{"compound": "C4H12N2O10Se2V2", "space_group": "P21/c", "method": "HSE06", "theoretical least direct gap [eV]": 4.30, "theoretical band gap with spin-orbit coupling [eV]": 4.24}
{"compound": "Fe2 Ni2 Pd5 Si1", "space_group": "P4/mmm", "method": "PBEsol+SOC", "density of states within about 0.2 eV of the Fermi level [states/eV per atom]": 1.075, "largest spin moment on one atom [μB]": 2.926, "largest orbital moment on one atom, in size [μB]": 0.087}
{"compound": "Al1 Fe4 Ge1", "space_group": "F-43m", "method": "r²SCAN", "largest atomic moment [μB]": 2.69, "magnetisation [T]": 1.50, "size of the spin polarisation at Fermi level [%]": 14, "lead of parallel spins over the best other order [meV per magnetic atom]": 65}
{"compound": "LaRhIrP2", "space_group": "P4/nmm", "method": "r²SCAN", "bulk modulus [GPa]": 174}
{"compound": "Ag1 As1 O4 Zn1", "space_group": "I-4", "system": "F on the O site", "method": "r2SCAN with HSE06 band edges", "zero phonon line (hole capture at charge -1) [eV]": 1.81, "relaxation energy (hole capture at charge -1) [eV]": 0.58, "mean phonon energy (hole capture at charge -1) [meV]": 37, "lower bound on the Huang Rhys factor (hole capture at charge -1)": 15.8, "classical barrier to nonradiative capture (hole capture at charge -1) [eV]": 0.65, "emission peak if radiative (hole capture at charge -1) [eV]": 1.23}
{"compound": "molybdenum trioxide", "space_group": "Pna2_1", "system": "Ta on the Mo site", "method": "r2SCAN with HSE06 band edges", "zero phonon line (electron capture at charge 0) [eV]": 2.16, "mean phonon energy (electron capture at charge 0) [meV]": 64}
{"compound": "As4 Ca2 Hf1 Ti1", "space_group": "P2/m", "method": "r²SCAN", "bulk modulus [GPa]": 78}
{"compound": "Ga1 Rh1 S3", "space_group": "Pnma", "method": "HSE06", "electronic permittivity": 6.92, "refractive index": 2.63, "birefringence": 0.498, "reflectance below the gap": 0.202, "electronic polarisability [Å³ per formula unit]": 16.5}
{"compound": "hafnium oxide", "space_group": "Pca2_1", "system": "Si-F pair (Si_Hf–F_O)", "method": "r²SCAN", "remark": "some electrons of F_O–Si_Hf(-3) may be the host's own", "binding energy (positive if they attract) (F_O(-1) + Si_Hf(-2) → F_O–Si_Hf(-3)) [eV]": 0.96}
{"compound": "As6 Ga10 Ge5 P14 Zn5", "space_group": "P1", "method": "r²SCAN", "density [g/cm³]": 4.53, "energy above competing phases [meV/atom]": 7, "cohesive energy [eV/atom]": 3.38}
{"compound": "TiCo2Se3", "space_group": "P21/m", "system": "sheet, 2 layers", "method": "HSE06", "remark": "doubtful", "surface electron affinity [eV]": 4.59}
{"compound": "Al1 Bi1 Hf2 Ni2", "space_group": "I-42d", "method": "r²SCAN", "elastic constant (C11) [GPa]": 249, "elastic constant (C12) [GPa]": 73.5, "elastic constant (C13) [GPa]": 69.7, "elastic constant (C33) [GPa]": 243, "elastic constant (C44) [GPa]": 74.8, "elastic constant (C66) [GPa]": 74.7}
{"compound": "Mo2 Ni1 W3(010)", "space_group": "Amm2", "system": "9.7-Å-thick slab", "method": "HISS", "density of states within about 0.2 eV of the Fermi level [states/eV per atom]": 0.533}
{"compound": "Ga1 N1 Sc2 Ti1", "space_group": "P4/mmm", "method": "r²SCAN", "field gradient Vzz (N) [×10²¹ V/m²]": -1.14, "field gradient's asymmetry (N)": 0.00, "quadrupole coupling size (N) [MHz]": 0.564, "highest NQR line (N) [MHz]": 0.423}
{"compound": "Li2CePrO2Se2", "space_group": "P4mm", "method": "r2SCAN shifted to the HSE06 gap", "refractive index at 589 nm (across c)": 2.18, "refractive index at 589 nm (along c)": 2.12}
{"compound": "Sr5Sn3", "space_group": "Fmmm", "system": "neutral Sr vacancy (5-fold site), 32-atom cell, Sn-rich", "method": "PBEsol", "remark": "doubtful", "defect formation energy [eV]": 1.39}